| Compound | Symmetry | Theory | Result |
|---|---|---|---|
| K8O3I2 | C2/m, #12 | r²SCAN+rVV10 | electric field gradient V_zz at I -3.01 ×10²¹ V/m²; asymmetry parameter η of the I EFG tensor 0.31; abs(C_Q) for I 50.1 MHz; highest pure quadrupole resonance frequency of iodine 14.8 MHz |
| LiAcOTe | P4/nmm, #129 | DFT-r2SCAN | electric field gradient V_zz at Li -0.014 ×10²¹ V/m²; asymmetry parameter η of the Li EFG tensor 0.00; abs(C_Q) for Li 0.014 MHz; highest pure quadrupole resonance frequency of lithium 0.007 MHz; electric field gradient V_zz at Ac 25.9 ×10²¹ V/m²; asymmetry parameter η of the Ac EFG tensor 0.00 |
| Sc4RhZn2Al | R-3m | DFT-r2SCAN | electric field gradient V_zz at Rh 2.76 ×10²¹ V/m²; asymmetry parameter η of the Rh EFG tensor 0.00; electric field gradient V_zz at Zn 0.72 ×10²¹ V/m²; asymmetry parameter η of the Zn EFG tensor 0.00; abs(C_Q) for Zn 2.13 MHz; highest pure quadrupole resonance frequency of zinc 0.638 MHz |
| LaCo2Al9 | P6/mmm, #191 | DFT-r2SCAN | electric field gradient V_zz at La -4.35 ×10²¹ V/m²; asymmetry parameter η of the La EFG tensor 0.00; abs(C_Q) for La 21.6 MHz; highest pure quadrupole resonance frequency of lanthanum 4.64 MHz; electric field gradient V_zz at Co -3.02 ×10²¹ V/m²; asymmetry parameter η of the Co EFG tensor 0.00 |
| CoPtP | P4/nmm, #129 | DFT-r2SCAN | electric field gradient V_zz at Co -2.11 ×10²¹ V/m²; asymmetry parameter η of the Co EFG tensor 0.00; abs(C_Q) for Co 21.4 MHz; highest pure quadrupole resonance frequency of cobalt 4.59 MHz; electric field gradient V_zz at P -1.65 ×10²¹ V/m²; asymmetry parameter η of the P EFG tensor 0.00 |
| RbUO2(NO3)3 | R-3c, #167 | DFT-r2SCAN | electric field gradient V_zz at Rb -4.08 ×10²¹ V/m²; asymmetry parameter η of the Rb EFG tensor 0.00; abs(C_Q) for Rb 13.2 MHz; highest pure quadrupole resonance frequency of rubidium 6.58 MHz; electric field gradient V_zz at U 106 ×10²¹ V/m²; asymmetry parameter η of the U EFG tensor 0.00 |
| MoPd12In3 | P4/mmm | DFT-r2SCAN | electric field gradient V_zz at Mo 0.41 ×10²¹ V/m²; asymmetry parameter η of the Mo EFG tensor 0.00; abs(C_Q) for Mo 0.220 MHz; highest pure quadrupole resonance frequency of molybdenum 0.066 MHz |
| TiSnBi | Fddd, #70 | DFT-r2SCAN | electric field gradient V_zz at Bi -53.2 ×10²¹ V/m²; asymmetry parameter η of the Bi EFG tensor 0.58; abs(C_Q) for Bi 543 MHz; highest pure quadrupole resonance frequency of bismuth 88.0 MHz |
| Ni2AgZn3 | P4/mmm, #123 | DFT-r2SCAN | electric field gradient V_zz at Ni 0.49 ×10²¹ V/m²; asymmetry parameter η of the Ni EFG tensor 0.00; abs(C_Q) for Ni 1.92 MHz; highest pure quadrupole resonance frequency of nickel 0.958 MHz; electric field gradient V_zz at Ag 4.66 ×10²¹ V/m²; asymmetry parameter η of the Ag EFG tensor 0.00 |
| Na2HgMnI6 | R3, #146 | r²SCAN+U+rVV10 | electric field gradient V_zz at Mn -0.181 ×10²¹ V/m²; asymmetry parameter η of the Mn EFG tensor 0.00; abs(C_Q) for Mn 1.44 MHz; highest pure quadrupole resonance frequency of manganese 0.433 MHz |
| Ca2La2Rh3 | R-3m, #166 | DFT-r2SCAN | electric field gradient V_zz at Ca -2.19 ×10²¹ V/m²; asymmetry parameter η of the Ca EFG tensor 0.00; abs(C_Q) for Ca 2.16 MHz; highest pure quadrupole resonance frequency of calcium 0.464 MHz; electric field gradient V_zz at La 4.60 ×10²¹ V/m²; asymmetry parameter η of the La EFG tensor 0.00 |
| ZrWMoO8 | R3, #146 | DFT-r2SCAN | electric field gradient V_zz at W 19.6 ×10²¹ V/m²; asymmetry parameter η of the W EFG tensor 0.17; electric field gradient V_zz at Mo 8.05 ×10²¹ V/m²; asymmetry parameter η of the Mo EFG tensor 0.15; abs(C_Q) for Mo 4.28 MHz; highest pure quadrupole resonance frequency of molybdenum 1.28 MHz |
| GaRuSbO6 | P42nm, #102 | DFT-r2SCAN | electric field gradient V_zz at Ga 2.64 ×10²¹ V/m²; asymmetry parameter η of the Ga EFG tensor 0.33; abs(C_Q) for Ga 10.9 MHz; highest pure quadrupole resonance frequency of gallium 5.56 MHz; electric field gradient V_zz at Ru 18.3 ×10²¹ V/m²; asymmetry parameter η of the Ru EFG tensor 0.14 |
| C19H14FNO2 | P-1, #2 | r²SCAN+rVV10 | electric field gradient V_zz at N -6.03 ×10²¹ V/m²; asymmetry parameter η of the N EFG tensor 0.01; abs(C_Q) for N 2.98 MHz; highest pure quadrupole resonance frequency of nitrogen 2.24 MHz; electric field gradient V_zz at F 27.4 ×10²¹ V/m²; asymmetry parameter η of the F EFG tensor 0.18 |
| BaPd2Bi2 | P4/nmm, #129 | r²SCAN+rVV10 | electric field gradient V_zz at Ba 0.72 ×10²¹ V/m²; asymmetry parameter η of the Ba EFG tensor 0.00; abs(C_Q) for Ba 4.09 MHz; highest pure quadrupole resonance frequency of barium 2.04 MHz |
| Ti2RhPdGa2 | P-6m2, #187 | DFT-r2SCAN | electric field gradient V_zz at Pd 8.37 ×10²¹ V/m²; asymmetry parameter η of the Pd EFG tensor 0.00; abs(C_Q) for Pd 134 MHz; highest pure quadrupole resonance frequency of palladium 40.1 MHz |
| Ni12ZnGe3 | P4/mmm | DFT-r2SCAN | electric field gradient V_zz at Zn 0.33 ×10²¹ V/m²; asymmetry parameter η of the Zn EFG tensor 0.00; abs(C_Q) for Zn 0.969 MHz; highest pure quadrupole resonance frequency of zinc 0.291 MHz |
| Nb2FeRu5B2 | P4/mbm, #127 | DFT-r2SCAN | electric field gradient V_zz at Nb 3.58 ×10²¹ V/m²; asymmetry parameter η of the Nb EFG tensor 0.36; abs(C_Q) for Nb 27.7 MHz; highest pure quadrupole resonance frequency of niobium 4.57 MHz; electric field gradient V_zz at Fe -0.80 ×10²¹ V/m²; asymmetry parameter η of the Fe EFG tensor 0.00 |
| AcBi3S6 | P21/m, #11 | r²SCAN+rVV10 | electric field gradient V_zz at Ac -12.6 ×10²¹ V/m²; asymmetry parameter η of the Ac EFG tensor 0.27 |
| Y3PdIn2Al3 | P-62m, #189 | DFT-r2SCAN | electric field gradient V_zz at Y -3.87 ×10²¹ V/m²; asymmetry parameter η of the Y EFG tensor 0.46; electric field gradient V_zz at Pd -0.91 ×10²¹ V/m²; asymmetry parameter η of the Pd EFG tensor 0.00; abs(C_Q) for Pd 14.6 MHz; highest pure quadrupole resonance frequency of palladium 4.38 MHz |
| CaY2Ag3 | P-3m1, #164 | DFT-r2SCAN | electric field gradient V_zz at Ca -0.07 ×10²¹ V/m²; asymmetry parameter η of the Ca EFG tensor 0.00; abs(C_Q) for Ca 0.071 MHz; highest pure quadrupole resonance frequency of calcium 0.015 MHz |
| Tl3Zn2PdF9 | P-3m1, #164 | DFT-r2SCAN | electric field gradient V_zz at Zn 0.142 ×10²¹ V/m²; asymmetry parameter η of the Zn EFG tensor 0.33; abs(C_Q) for Zn 0.420 MHz; highest pure quadrupole resonance frequency of zinc 0.123 MHz |
| Si3C | P-4m2, #115 | DFT-r2SCAN | electric field gradient V_zz at C -1.05 ×10²¹ V/m²; asymmetry parameter η of the C EFG tensor 0.00 |
| Be2(BO3)Cl | R-3c, #167 | DFT-r2SCAN | electric field gradient V_zz at Cl 13.5 ×10²¹ V/m²; asymmetry parameter η of the Cl EFG tensor 0.00; abs(C_Q) for Cl 26.8 MHz; highest pure quadrupole resonance frequency of chlorine 13.4 MHz |
| Ni3Pt12Al | P4/mmm, #123 | DFT-r2SCAN | electric field gradient V_zz at Al -0.22 ×10²¹ V/m²; asymmetry parameter η of the Al EFG tensor 0.00; abs(C_Q) for Al 0.773 MHz; highest pure quadrupole resonance frequency of aluminum 0.232 MHz |
| Rh2PtGe | Cmcm, #63 | DFT-r2SCAN | electric field gradient V_zz at Rh -1.25 ×10²¹ V/m²; asymmetry parameter η of the Rh EFG tensor 0.05; electric field gradient V_zz at Ge 8.99 ×10²¹ V/m²; asymmetry parameter η of the Ge EFG tensor 0.69; abs(C_Q) for Ge 42.6 MHz; highest pure quadrupole resonance frequency of germanium 6.82 MHz |
| Sr2Pd5As2 | P4/mmm, #123 | DFT-r2SCAN | electric field gradient V_zz at As 11.7 ×10²¹ V/m²; asymmetry parameter η of the As EFG tensor 0.00; abs(C_Q) for As 88.0 MHz; highest pure quadrupole resonance frequency of arsenic 44.0 MHz |
| Ca5V3O12Cl | P63/m, #176 | DFT-r2SCAN | electric field gradient V_zz at V -3.36 ×10²¹ V/m²; asymmetry parameter η of the V EFG tensor 0.37; abs(C_Q) for V 4.22 MHz; highest pure quadrupole resonance frequency of vanadium 0.892 MHz; electric field gradient V_zz at Cl -0.51 ×10²¹ V/m²; asymmetry parameter η of the Cl EFG tensor 0.00 |
| Ca3InN | Pm-3m, #221 | DFT-r2SCAN | electric field gradient V_zz at Ca -8.15 ×10²¹ V/m²; asymmetry parameter η of the Ca EFG tensor 0.00; abs(C_Q) for Ca 8.04 MHz; highest pure quadrupole resonance frequency of calcium 1.72 MHz; electric field gradient V_zz at In 0.00 ×10²¹ V/m²; electric field gradient V_zz at N 0.00 ×10²¹ V/m² |
| Ce4CS3 | P2/c, #13 | DFT-r2SCAN | electric field gradient V_zz at C -0.09 ×10²¹ V/m²; asymmetry parameter η of the C EFG tensor 0.52 |
| C6H14F4N2O2Zr | P-1, #2 | r²SCAN+rVV10 | electric field gradient V_zz at Zr 9.31 ×10²¹ V/m²; asymmetry parameter η of the Zr EFG tensor 0.82; abs(C_Q) for Zr 39.6 MHz; highest pure quadrupole resonance frequency of zirconium 10.8 MHz |
| Ni3Co3Te8 | R-3m, #166 | DFT-r2SCAN | electric field gradient V_zz at Co -2.65 ×10²¹ V/m²; asymmetry parameter η of the Co EFG tensor 0.14; abs(C_Q) for Co 26.9 MHz; highest pure quadrupole resonance frequency of cobalt 5.75 MHz |